First-principles data

r2SCAN run on SrBiGaO5 (C2/c) finished: gap slope with pressure = 70.8 meV/GPa, calculated gap slope with log volume = -6.32 eV, calculated least direct gap slope with log volume = -6.32 eV, hydrostatic bulk modulus = 89.2 GPa
r²SCAN+U run on AgMnF6 (P-1) finished: gap slope with pressure = -10.4 meV/GPa, calculated gap slope with log volume = 0.34 eV, calculated least direct gap slope with log volume = 0.63 eV, log moment slope with log volume = 0.04, hydrostatic bulk modulus = 32.5 GPa
r²SCAN+rVV10 run on C10H10N2O4 (P2_1/c) finished: gap slope with pressure = -116 meV/GPa, calculated gap slope with log volume = 1.24 eV, calculated least direct gap slope with log volume = 1.25 eV, hydrostatic bulk modulus = 10.7 GPa
r²SCAN+rVV10 run on C12H12Dy2N2O16 (P-1) (remark: 4f levels left out) finished: gap slope with pressure = -130 meV/GPa, calculated gap slope with log volume = 3.49 eV, calculated least direct gap slope with log volume = 3.75 eV, hydrostatic bulk modulus = 26.8 GPa
r²SCAN+rVV10 run on GePO3F (P2_1/c) finished: gap slope with pressure = -88.5 meV/GPa, calculated gap slope with log volume = 1.51 eV, calculated least direct gap slope with log volume = 1.51 eV, hydrostatic bulk modulus = 17.0 GPa
r2SCAN run on Sr2CaO3 (P-3m1) finished: gap slope with pressure = -5.1 meV/GPa, calculated gap slope with log volume = 0.51 eV, calculated least direct gap slope with log volume = 1.03 eV, hydrostatic bulk modulus = 99.9 GPa
r2SCAN run on BaCa2CuF8 (P-1) finished: gap slope with pressure = 1.5 meV/GPa, calculated gap slope with log volume = -0.09 eV, calculated least direct gap slope with log volume = -0.03 eV, log moment slope with log volume = 0.01, hydrostatic bulk modulus = 55.1 GPa
r2SCAN run on BaSrYSbO6 (F-43m) finished: gap slope with pressure = 73.7 meV/GPa, calculated gap slope with log volume = -10.7 eV, calculated least direct gap slope with log volume = -10.7 eV, hydrostatic bulk modulus = 146 GPa